DFT results

* orthorhombic AlAgNa4Te4 (space group Pbca), temperature: 300: Boltzmann equation in r2SCAN+rVV10 mean width of the phonons, as a share of their frequency, in r2SCAN with dispersion forces at 300 K 7.7 %, share of the lattice thermal conductivity that is tunnelling between modes in r2SCAN with dispersion forces at 300 K 56 %
* trigonal AlSiSb (space group P3m1), (11-20)-plane biaxial strain: +3%, cell clamped out of plane: DFT (r2SCAN) energy relative to the unstrained cell 22.11 meV/atom, mean in-plane stress, positive in tension 4.199 GPa